When MgAl2Si6O16 (space group P1, no. 1) is calculated with r²SCAN, the C24 is 18.0 GPa, the C25 is 4.5 GPa, the C26 is -1.7 GPa, the C34 is 18.3 GPa, the C35 is 6.6 GPa and the C36 is -0.2 GPa.